r2SCAN+rVV10 predicts that La4TeSeS2 (P2/m) has a cell volume V of 224.4 Å³, a number of formula units Z of 1 and a volume per atom of 28.05 Å³.
DFT-HSE06 predicts that AlCo (Pnma) has a unit cell volume (Z = 4) of 92.36 Å³ and a volume per atom of 11.54 Å³.